formula	space group	system	functional	remark	result
VIrSn	F-43m	-	GGA-PBEsol	-	volume per atom 18.2 Å³/atom
Pd12In3Ga	P4/mmm	-	r²SCAN	-	avg. Im ε_inter for λ from 800 to 2500 nm 27
InGa₂As₃	C222₁	lead on the indium site, 1 in every 4 substituted	r²SCAN	-	lattice constant a 5.873 Å; b-axis lattice constant 17.47 Å; unit-cell edge length c 5.852 Å; ⟨dNN⟩ (dopant site, 4-fold coordination) 2.765 Å; ΔV_atom/V_atom 1.930 %
CuMgF₄	I4/mcm	-	r²SCAN	has imaginary modes	phonon ω_min (imaginary modes negative) -31 cm⁻¹; ω_max 583 cm⁻¹; maximum ωLO(Γ) 566 cm⁻¹
SrZn₂InGa (100)	I4mm	4.4 Å thick film	BEEF-vdW	-	density of electronic states g(E) within roughly 0.2 eV on either side of the Fermi level 0.672 states/eV per atom
Ba(ClO₃)₂	Fdd2	-	r²SCAN	-	hole mass along the a-axis 9.3 mₑ; effective mass of holes in the b direction 16 mₑ; hole effective mass along the c axis 18 mₑ
B₅N₄P	I-4	+0.8% uniaxial deformation along [001]	GGA-PBEsol	-	lowest optical-branch frequency at the BZ center (negative for an imaginary mode) 495.3 cm⁻¹; average κL at 300 K 203.3 W/(m·K); phonon thermal conductivity κph in the plane normal to c at 300 K 200.2 W/(m·K); c-axis lattice thermal conductivity at 300 K 209.6 W/(m·K); direction-averaged lattice contribution to the thermal conductivity at 300 K with every element isotopically pure 234.4 W/(m·K)
Na₂IrF₆	P-31m	under 7.5 GPa pressure	HSE	doubtful	calculated E_gap 2.01 eV